According to optB88-vdW, IrGe (Pnma, #62) has a volume of the unit cell of 129.2 Å³ and a number of formula units Z of 4. According to PBEsol, YCo5 (P6/mmm) has a volume of the unit cell of 78.79 Å³ and a number of formula units Z of 1. According to LDA, monoclinic ZrO₂ (P2₁/c, #14) has a volume of the unit cell (Z = 4) of 136.3 Å³. At the LDA level, Al₂TeSe (R3m, #160) shows a volume of the unit cell (hexagonal axes) of 323.9 Å³, a number of formula units Z of 3 and a volume per atom of 27.00 Å³. According to r²SCAN, YOsRhSi2 (I-4m2) has a volume of the unit cell (10 atoms) of 164.9 Å³. According to r²SCAN, Ag₃Mn₃VTe₈ (R3̄m, #166) has a volume of the unit cell (hexagonal axes) of 1155 Å³, a number of formula units Z of 3 and a volume per atom of 25.66 Å³. According to PET-OMAD-S (machine-learned potential), TaNbN₂ (P3m1, #156) has a volume of the unit cell of 126.1 Å³, a number of formula units Z of 3 and a volume per atom of 10.51 Å³. According to r²SCAN+rVV10, BaFeF₄ (Cmc2₁, #36) has a volume of the unit cell of 355.0 Å³ and a number of formula units Z of 4. According to PBE+U, SrVGe₂O₇ (Cmcm, #63) has a volume of the unit cell (Z = 4) of 632.7 Å³. According to rev-vdW-DF2, kawazulite (Bi₂SeTe₂) has a volume of the unit cell (hexagonal axes) of 491.5 Å³, a number of atoms in the cell of 15 and a volume per atom of 32.77 Å³. According to MACE-MPA-0 (machine-learned potential), Ta₆PtAl₂ (P6̄2m, #189) has a volume of the unit cell (Z = 1) of 156.8 Å³ and a volume per atom of 17.42 Å³. According to PBEsol, HfTi (C2/m, #12) has a volume of the unit cell of 153.2 Å³ and a number of atoms in the cell of 8. According to PBEsol, Hf₃TiCN₃ (Amm2, #38) has a volume of the unit cell of 178.5 Å³ and a number of formula units Z of 2. At the SevenNet-0 (machine-learned potential) level, ZrB12 (Fm-3m) shows a volume of the unit cell (52 atoms) of 407.4 Å³. At the r²SCAN level, Ba₂SnGeO₆ (R3̄m, #166) shows a volume of the unit cell (hexagonal axes) of 2923 Å³, a number of formula units Z of 21 and a volume per atom of 13.92 Å³. According to HSE06, SrPbF₆ (R3̄, #148) has a volume of the unit cell (hexagonal axes, 24 atoms) of 537.3 Å³ and a volume per atom of 22.39 Å³. According to r²SCAN, ZrNi4In (F-43m) has a volume of the unit cell of 322.8 Å³, a number of formula units Z of 4 and a volume per atom of 13.45 Å³. According to r²SCAN+rVV10, SnO₂ (Pnma, #62) has a volume of the unit cell (Z = 4) of 137.8 Å³. At the rVV10 level, scheelite-type BaMoO4 (I41/a) shows a volume of the unit cell of 406.1 Å³, a number of atoms in the cell of 24 and a volume per atom of 16.92 Å³. According to PBEsol, CdGaAlTe₄ (C2, #5) has a volume of the unit cell of 441.2 Å³, a number of atoms in the cell of 14 and a volume per atom of 31.51 Å³. According to r²SCAN, Ti₅O₂ (C2/c, #15) has a volume of the unit cell (Z = 4) of 362.3 Å³ and a volume per atom of 12.94 Å³. At the PET-OMat-S (machine-learned potential) level, RbKCd₂As₂ (P3̄m1, #164) shows a volume of the unit cell of 195.8 Å³ and a number of atoms in the cell of 6. At the PET-MAD-S 1.6 (machine-learned potential) level, Ba₂SbNbS₆ (P3̄m1, #164) shows a volume of the unit cell of 262.8 Å³, a number of formula units Z of 1 and a volume per atom of 26.28 Å³. At the r²SCAN level, SrFeAsO (P2₁/m, #11) shows a volume of the unit cell (24 atoms) of 423.8 Å³. According to PBE, NaScSTe (R3m, #160) has a volume of the unit cell (hexagonal axes) of 293.5 Å³, a number of formula units Z of 3 and a volume per atom of 24.46 Å³. According to r²SCAN, Ag₂Sb₂SeS₅ (Cm, #8) has a volume of the unit cell of 499.4 Å³ and a number of atoms in the cell of 20. At the mBEEF level, La₂PtPdP₂ (P6̄m2, #187) shows a volume of the unit cell of 125.0 Å³, a number of atoms in the cell of 6 and a volume per atom of 20.83 Å³. According to PBEsol, ZnGaHfN₃ (Cc, #9) has a volume of the unit cell of 302.6 Å³ and a number of formula units Z of 4. At the EAM (force field) level, TiCu₃ (Fm3̄m, #225) shows a volume of the unit cell (16 atoms) of 219.0 Å³. According to r²SCAN, CaLaPd₂Ge₄ (Amm2, #38) has a volume of the unit cell of 332.5 Å³ and a number of formula units Z of 2. According to r²SCAN, PbBr₂ (Fm3̄m, #225) has a volume of the unit cell of 400.0 Å³ and a number of atoms in the cell of 12. At the r²SCAN+rVV10 level, Mo₃Te₄ (R3̄, #148) shows a volume of the unit cell (hexagonal axes) of 1075 Å³ and a number of formula units Z of 6.